According to r²SCAN+rVV10, Bi2OS2 (space group C2/m, no. 12) (T = 300 K) has a cubic-to-harmonic force ratio in percent at classical thermal displacements of 17, a percentage of the inverse lifetime of heat-carrying phonons due to four-phonon collisions of 12 and a percentage contribution of tunneling to thermal conductivity of 8. According to r2SCAN, Ca3(BO3)2 (space group R-3c) has an electronic contribution to the dielectric constant of 3.01, a phonon contribution to the static permittivity of 7.17, a real part of the refractive index of 1.74, a refractive index anisotropy (Δn) of 0.114, a normal-incidence reflectivity from ε_∞ of 0.072 and an electronic polarizability of 12.1 Å³ per formula unit. At the HSE06 level, the tantalum tungsten rhenium sulfide TaW2ReS8 (space group Pmmn, no. 59) shows a computed lowest direct bandgap of 1.84 eV. According to r2SCAN, Fr2NaTlF6 (space group Fm-3m) has a Tl 6s electron count per atom (filled states) of 0.7, a mean energy of the filled thallium 6s states measured from the valence band edge of -4.13 eV, a Tl 6p electron count per atom (filled states) of 0.6, a mean energy of the filled thallium 6p states measured from the valence band edge of -2.36 eV, a F 2p electron count per atom (filled states) of 5.7 and a mean energy of the filled fluorine 2p states measured from the valence band edge of -0.81 eV.